We ran GGA-PBEsol on mercury(II) orthoborate in C2/m and found that its calculated density is 7.58 g/cm³.